| Formula | Space group | Method | Result |
|---|---|---|---|
| Ti₅CuSn₃ intermetallic | P6₃/mcm | DFT-LDA | volume of the conventional unit cell (18 atoms) 302.4 Å³ |
| InThMo₂N₅ (indium thorium molybdenum nitride) | P3 | r²SCAN | volume of the unit cell 734.4 Å³; number of atoms in the cell 54 |
| LuBi₂₃Ge₂O₄₀ | P1 | r2SCANh | unit-cell volume 1049 Å³; number of atoms in the cell 66 |
| BiCu3O4 | I4/mmm | r2SCAN+rVV10 | conventional cell volume 414.7 Å³; number of formula units Z 4 |
| NaCuO (sodium copper oxide) | P4/mmm | GGA-PBEsol | volume of the conventional unit cell (Z = 1) 42.03 Å³; volume per atom 14.01 Å³ |
| ScPtAg intermetallic | I4mm | HSE | conventional cell volume (6 atoms) 107.2 Å³ |
| La₂ScAlO₆ (lanthanum scandium aluminum oxide) | P4/mbm | GGA-PBEsol | unit-cell volume (Z = 2) 237.3 Å³ |
| yttrium lithium fluoride | I4₁/a | rVV10 | volume of the unit cell (Z = 4) 291.8 Å³ |
| Cd₂SSe | P3m1 | GGA-PBEsol | unit cell volume 210.1 Å³; number of formula units Z 2; volume per atom 26.27 Å³ |
| SrHfPd₂Al intermetallic | I4̄m2 | MACE-MPA-0 (machine-learned potential) | unit-cell volume (Z = 2) 219.3 Å³; volume per atom 21.93 Å³ |
| magnesium tantalate | P4₂/mnm | r2SCAN+rVV10 | cell volume V 203.4 Å³; number of atoms in the cell 18 |
| Zr₄BeSiB₆ | P6̄m2 | r²SCAN | cell volume V 135.8 Å³; number of atoms in the cell 12 |
| MgHgO₂ (magnesium mercury oxide) | P6₃/mmc | MS0 | conventional cell volume 107.0 Å³; number of formula units Z 2 |
| TeBr3 | Cm | rVV10 | unit cell volume (16 atoms) 542.4 Å³; volume per atom 33.90 Å³ |
| tetragonal trinickel phosphide | - | r²SCAN | unit-cell volume (32 atoms) 340.2 Å³ |
| RbBaTaO₄ (rubidium barium tantalum oxide) | P4/nmm | r²SCAN | unit cell volume (14 atoms) 228.3 Å³; volume per atom 16.31 Å³ |